Computed values

Calculations on SnY2 (P-62m, No. 189) with r2SCAN yield a magnetization M of 0.66 μB per atom.
Calculations on YB (R-3m, No. 166) with r2SCAN+rVV10 yield an E_above_hull of 60 meV per atom, a cohesive energy E_c of 5.75 eV per atom and a mass density of 4.85 g/cm3.
With r2SCAN, we obtain for K2Be(C2O4)2 (Pnma) an E_above_hull of 51 meV per atom, a cohesive energy E_c of 5.61 eV per atom and a mass density of 2.22 g/cm3.
Calculations on La6In2ON (Fm-3m) with r2SCAN+rVV10 yield a lanthanum 5d density of states at the Fermi energy per eV per lanthanum atom of 0.55, a lanthanum 4f density of states at the Fermi energy per eV per lanthanum atom of 0.060, an indium 5s density of states at the Fermi energy per eV per indium atom of 0.001, an indium 5p density of states at the Fermi energy per eV per indium atom of 0.084, an oxygen 2p density of states at the Fermi energy per eV per oxygen atom of 0.024 and a nitrogen 2p density of states at the Fermi energy per eV per nitrogen atom of 0.022.
Calculations on ZnCu4La2Ge3 (P-4m2, No. 115) with r2SCAN yield a Bader volume averaged over La sites of 21.4 Å3, a Bader volume averaged over Cu sites of 15.2 Å3, a Bader volume averaged over Zn sites of 15.8 Å3 and a Bader volume averaged over Ge sites of 20.1 Å3.
Calculations on Rh2HfSc (P4/mmm, No. 123) with r2SCAN yield a V_zz at the Sc nucleus of 1.09 ×10²¹ V/m², a scandium electric field gradient (EFG) asymmetry parameter of 0.00, a Sc quadrupolar coupling constant C_Q (absolute value) of 5.80 MHz, a max. NQR freq. (Sc) of 1.24 MHz, a V_zz at the Hf nucleus of 0.53 ×10²¹ V/m² and a hafnium electric field gradient (EFG) asymmetry parameter of 0.00.
Calculations on V3Mn2O8 (C2/m, No. 12) with r2SCAN+U yield a magnetization M of 0.00 μB per atom.
Calculations on delta-WC with r2SCAN yield an orientation-averaged linear expansion coefficient α(300 K) of 3.6 ×10⁻⁶ K⁻¹, an average linear thermal expansion coefficient between 300 and 1000 K of 4.6 ×10⁻⁶ K⁻¹, a fully quasi-harmonic thermal expansion coefficient at 300 K of 3.6 ×10⁻⁶ K⁻¹, an average Gruneisen parameter at 300 K of 1.51, a thermal pressure coefficient γ_V at 300 K of 4.2 MPa/K and a volumetric expansion from zero-point vibrations relative to the static lattice of 0.49 % of volume. Measurements on WC (P-6m2) find a linear thermal expansion coefficient of 5.2 10⁻⁶/K (hexagonal, 293 to 2073 K).
With r2SCAN, we obtain for Mg2LaCaGe2 (P-3m1, No. 164) a ρλ along the worst axis of 69.9 ×10⁻¹⁶ Ω m².
With r2SCAN+rVV10, we obtain for BiFeYLa2 (P4/mmm, No. 123) a spectral position of the reflectivity minimum of 480 nm and a reflectance R(λ_dip) of 44 %.
Calculations on Ga12Bi2Sr6O27 (R3, No. 146) with r2SCAN yield a conduction-band density-of-states effective mass of 4.1 m_0, a conduction band effective density of states N_c at 300 K of 2.1e+20 cm⁻³, an energy distance from the lowest conduction band to the next of 0.18 eV, a hole density-of-states effective mass of 12 m_0, a valence-band effective DOS at 300 K of 1.1e+21 cm⁻³ and a splitting of the top two valence bands of 0.36 eV.
With r2SCAN, we obtain for a neutral Mn vacancy in MnCu6La4S10 (P-1, No. 2) (Mn-rich) a defect formation energy (no ionic relaxation) of 2.56 eV.
Calculations on Sn3La5Br (P6_3/mcm, No. 193) with r2SCAN yield a CIE 1976 lightness of 73, an a* of -4, a b* value of 3 and a CIELAB chroma C* of 5.
Calculations on CrSiTe3 (R-3, No. 148) (at a temperature of 600 K) with r2SCAN+rVV10 yield an a-axis phonon thermal conductivity κ_ph of 7.5 W/m-K, a lattice thermal conductivity along the b axis of 7.5 W/m-K and a κ_L,c of 0.78 W/m-K.
Calculations on VSiF6 (R-3, No. 148) with r2SCAN+U and HSE06 yield a highest infrared-active longitudinal optical mode frequency of 855 cm-1.
Calculations on AlMn2Hf2 (P4/mbm, No. 127) with r2SCAN yield a Mn quadrupolar coupling constant C_Q (absolute value) of 18.2 MHz, a max. NQR freq. (Mn) of 5.38 MHz, a V_zz at the Al nucleus of 2.63 ×10²¹ V/m², an aluminum electric field gradient (EFG) asymmetry parameter of 0.00, an Al quadrupolar coupling constant C_Q (absolute value) of 9.32 MHz and a max. NQR freq. (Al) of 2.80 MHz.
Calculations on CoIrLu2 (P4/mmm, No. 123) with r2SCAN yield a DOS within ~0.2 eV of E_F of 0.367 states/eV per atom, an average Fermi velocity of 5.926 10⁵ m/s, a spin polarization near the Fermi level of 2.27 % and a largest local spin magnetic moment μ_spin of 1.318 Bohr magnetons.
With r2SCAN+rVV10, we obtain for 1T-TaS2/1L-BiOCl an unrelaxed work of adhesion of 0.232 J/m², an equilibrium interlayer distance d_eq of 3.192 angstrom and a contact work function of 5.195 eV.
With PBEsol, we obtain for BaIn (Cmcm) a modulus of elasticity in shear of 8 GPa and an E of 22 GPa.
With HSE06, we obtain for FeMnF4 (P2_1/c, No. 14) a highest Mn on-site moment magnitude within atom-centered spheres of 4.25 Bohr magnetons and a highest Fe on-site moment magnitude within atom-centered spheres of 3.47 Bohr magnetons.
With MACE-MPA-0 (machine-learned potential), we obtain for AlIrBa2 (R3m, No. 160) a volume per atom of 39.3 Å3/atom.
Calculations on PdMn2O6 (P-31m, No. 162) (at a temperature of 600 K) with r2SCAN+U+rVV10 yield a lattice component of thermal conductivity (κ_l) of 40 W/m-K, a phonon thermal conductivity of the isotopically pure crystal of 41 W/m-K, a lattice thermal conductivity at a grain size of 100 nm of 25 W/m-K, a lattice heat diffusivity of 12 mm²/s, a volumetric heat capacity at constant volume of 3.49 MJ/(m³ K) and a mode-heat-capacity-weighted average anharmonic linewidth as a percentage of frequency of 0.74.
Calculations on RuLa3 (Pnma, No. 62) with r2SCAN yield a V_zz at the Ru nucleus of 13.8 ×10²¹ V/m², a ruthenium electric field gradient (EFG) asymmetry parameter of 0.38, a Ru quadrupolar coupling constant C_Q (absolute value) of 154 MHz and a max. NQR freq. (Ru) of 44.9 MHz.
Calculations on Al4InAu3Sr2 (P-4m2, No. 115) with r2SCAN yield an ε_2^inter(0.5 eV) of 74, an ε_2^inter(0.75 eV) of 31, an ε_2^inter(1 eV) of 30, an ε_2^inter(1.25 eV) of 20, an ε_2^inter(1.5 eV) of 16 and an ε_2^inter(2 eV) of 16.